Calculated properties

r²SCAN+U gives NiGeIrO6 (P-31c) a formation energy of -1.23 eV/atom.

r2SCAN predicts that Rh2Sn5 (#15) has a formation energy of -0.26 eV/atom.

HSE06 predicts that Cu2CdSiS4 (Pc) has a formation energy of -0.65 eV/atom.

r2SCAN gives MnBe3 (Pmm2) a formation energy of -0.17 eV/atom.

SevenNet-l3i5 (machine-learned potential) gives Cr2Ni3 (#139) a formation energy of -0.05 eV/atom.

HSE06 gives Ta4HfNb3C4 (P1) a formation energy of -0.73 eV/atom.

PBEsol gives La3Y3Au4Zn2 (I4/mmm) a formation energy of -0.62 eV/atom.

PBEsol predicts that Ni3FePt4 (P4/mmm) has a formation energy of -0.12 eV/atom.

r²SCAN+rVV10 gives C40H24S2 (P-1) a formation energy of 0.07 eV/atom.

r2SCAN gives AuPd6V (#123) a formation energy of -0.20 eV/atom.

r2SCAN gives LaAg2Al4 (Cmmm) a formation energy of -0.24 eV/atom.

MS1 predicts that AsNbP3Ta3 (#8) (remark: doubtful: it includes the strain energy of another functional's geometry) has a formation energy of -0.82 eV/atom.

r2SCAN gives Sn3SSe3Te2 (P3m1) (remark: doubtful: it includes the strain energy of another functional's geometry) a formation energy of -0.29 eV/atom.

HSE06 predicts that PbYZn (#194) (remark: doubtful: it includes the strain energy of another functional's geometry) has a formation energy of -0.55 eV/atom.

r2SCAN gives Hf2Zr6Co3Au (C222) a formation energy of -0.22 eV/atom.

optB86b-vdW predicts that HgLa2Mg4Zn3 (#38) (remark: doubtful: it includes the strain energy of another functional's geometry) has a formation energy of -0.28 eV/atom.

rev-vdW-DF2 gives CuHfMgZn (#216) a formation energy of -0.17 eV/atom.

r²SCAN+rVV10 predicts that Na7AgSi8O8N8 (P1) has a formation energy of -1.87 eV/atom.

PBEsol gives P4Sn3 (#215) a formation energy of 0.05 eV/atom.

r²SCAN+U gives Mn(PO4)F (P-1) a formation energy of -2.24 eV/atom.

r2SCAN gives SrHgZnF6 (P-31c) a formation energy of -2.76 eV/atom.

PBEsol predicts that Al5Ga2P4Sb3 (#160) has a formation energy of -0.28 eV/atom.

PBEsol gives I2Mn (#164) a formation energy of -0.32 eV/atom. As measured, I2Mn (P-3m1) has a formation enthalpy of -59.3 kcal/mol (298 K).

r2SCAN gives MoS12Sr2W3 (#5) a formation energy of -0.96 eV/atom.

r2SCAN gives Ce4GaS9Sb (#41) a formation energy of -1.82 eV/atom.

r²SCAN+SOC predicts that Ag2S2SiTe2Zn (#42) has a formation energy of -0.34 eV/atom.

BEEF-vdW predicts that Pt3SSe4Te (#8) (remark: doubtful: it relaxed to a cell whose proportions differ from the given one's by over 8%) has a formation energy of -0.34 eV/atom.

r²SCAN+U predicts that Ba2Ga2Ti4O13 (C2/m) has a formation energy of -3.08 eV/atom.

r2SCAN predicts that SrRu2SiP (I4mm) has a formation energy of -0.90 eV/atom.

r2SCAN gives PdTh2 (#140) a formation energy of -0.51 eV/atom.

r2SCAN gives Co4InY4 (#12) a formation energy of -0.18 eV/atom.

r2SCAN predicts that Co7Fe (#123) has a formation energy of -0.04 eV/atom.